Calculated properties

We ran r2SCAN meta-GGA on Al4Au3NiY2 (space group No. 115) and found that its unit-cell volume (Z = 1) is 186.9 Å³. We ran PET-OMat-S (machine-learned potential) on Ir3Ni3Cr2 (space group No. 69) and found that its unit-cell volume (Z = 4) is 405.6 Å³. We ran GGA-PBEsol on WZnO4 (space group No. 88) and found that its unit-cell volume (Z = 4) is 261.0 Å³ and its volume per atom is 10.88 Å³. We ran r2SCAN meta-GGA on NaBO2 (space group R-3c) and found that its unit-cell volume (hexagonal axes) is 773.3 Å³ and its number of atoms in the cell is 72. We ran r2SCAN meta-GGA on Cu4Pt3Ni (space group No. 71) and found that its unit-cell volume is 207.0 Å³ and its number of formula units Z is 2. When ZnLi2AsS4 (space group No. 121) is calculated with r2SCAN meta-GGA, the unit-cell volume (Z = 2) is 327.9 Å³. We ran GGA-PBEsol on AuNb4 (space group No. 69) and found that its unit-cell volume (20 atoms) is 346.1 Å³. When B2As (space group No. 12) is calculated with r2SCAN meta-GGA, the unit-cell volume (Z = 12) is 472.7 Å³ and the volume per atom is 13.13 Å³.